Mg2Au6Sn (C2/m) by r2SCAN -> bandgap calculated with spin–orbit coupling (SOC) 0.00 eV
AuGe4Te5 (I4/mmm) by r²SCAN+rVV10 -> width of the energy range where the principal components of Re ε differ in sign 0.00 eV, mean interband ε″ (800–2500 nm) 82
Al1 H8 N4 Rb1 (P4/n) by r²SCAN+rVV10 -> energy separation between the two highest valence bands 0.00 eV
Ag2 Cl8 Sn1 Y1 (P2/m) by r²SCAN+rVV10 -> CIE L* 37, CIELAB red-green coordinate a* -3, CIELAB yellow-blue coordinate b* -6, C* 7
monoclinic PrNbO4(22-1) on top of rhombohedral Sr2NBr(0001) by r²SCAN+rVV10 -> W_sep 0.765 J/m2, shortest interfacial contact distance 2.57 Å, interfacial dipole shift -0.179 eV
wurtzite gallium(III) phosphide, +1.5% biaxial strain in the (10-10) plane by r2SCAN -> softest optical mode frequency at q = 0 (negative if unstable) 83.85 cm⁻¹, ⟨ε∞⟩ 9.318, direction-averaged n(0) 3.053 [measured: unstrained GaP (F-43m): refractive index = 3.3 (300 K); unstrained GaP (zincblende, F-43m): electronic permittivity = 9.03]
TiPdZn (P-3m1) by r2SCAN -> width of the energy range where the principal components of Re ε differ in sign 0.00 eV, mean interband ε″ (800–2500 nm) 54
Ca1 O8 Sb2 V1 (Cmmm) by r²SCAN+U -> zz component of the Ca electric-field-gradient tensor in its principal axis system 2.80 ×10²¹ V/m², Ca-site field-gradient asymmetry parameter 0.49, absolute value of the nuclear quadrupole coupling constant of calcium 2.76 MHz, frequency of the uppermost Ca NQR line 0.577 MHz, zz component of the V electric-field-gradient tensor in its principal axis system -8.50 ×10²¹ V/m², V-site field-gradient asymmetry parameter 0.07